ordered Mg$_{0.2}$Cd$_{0.8}$Se in I$\bar{4}$, Cd-on-Se antisite defect, Wyckoff position 2c at (0, 0.5, 0.25), growth conditions giving the defect its lowest formation energy by r2SCAN+rVV10 with HSE06 band edges => E$_{form}$ (E$_F$ at midgap) 1.47 eV
As1 Se2 in C2, As-site vacancy, Wyckoff position 4c at (0.18, 0.91, 0.06), growth conditions giving the defect its lowest formation energy by r2SCAN+rVV10 with HSE06 band edges (remark: From another starting structure this defect rearranged the whole cell, so a lower form exists, its energies are upper limits, and its levels may be wrong) => E$_{form}$ (E$_F$ at midgap) 0.98 eV
BiCuW2O8 in P-1, N on O's site, site 2i at 0.46 0.3 0.52, in the growth that favours it most by r2SCAN with HSE06 band edges (remark: further charges may be stable) => E$_{form}$ (E$_F$ at midgap) 2.41 eV
ordered Mg$_{0.25}$Hg$_{0.25}$Zn$_{0.5}$Se in I$\bar{4}$2m, Mg-site vacancy, in the growth regime where the defect forms most readily by r2SCAN+rVV10 with HSE06 band edges (remark: further charges may be stable) => E$_{form}$ (E$_F$ at midgap) 1.29 eV
Be1 Hg1 S2 in Pna2$_1$, S interstitial, in the growth regime where the defect forms most readily by r2SCAN with HSE06 band edges => E$_{form}$ (E$_F$ at midgap) 2.10 eV
As2 Ge1 O4 in P2$_1$/c, As interstitial, in the growth regime where the defect forms most readily by r2SCAN with HSE06 band edges (remark: further charges may be stable) => E$_{form}$ (E$_F$ at midgap) 2.01 eV
ordered Mg$_{0.5}$Cd$_{0.25}$Zn$_{0.25}$Se in I$\bar{4}$2m, N-for-Se substitution, in the growth regime where the defect forms most readily by r2SCAN+rVV10 with HSE06 band edges => E$_{form}$ (E$_F$ at midgap) 2.22 eV
Ba1 N2 Zr1 in P4/nmm, N-site vacancy, Wyckoff position 2c at (0.25, 0.25, 0.68), growth conditions giving the defect its lowest formation energy by r2SCAN with HSE06 band edges (remark: further charges may be stable) => E$_{form}$ (E$_F$ at midgap) 0.06 eV